DFT results

We ran DFT-HSE06 on a nearest-neighbor K_{Sn}–Va_{O} pair in alpha-tin(II) oxide (P4/nmm) (remark: shallow levels aren't counted) and found that its charge state stable across the entire band gap is 1 e.